First-principles data

BaUSi2O8 in Cmcm
functional: r²SCAN
cell volume: 715.7 Å³
number of formula units Z: 4

Be2SnSiP4 in P-4m2
functional: r²SCAN
cell volume: 146.3 Å³
number of atoms in the cell: 8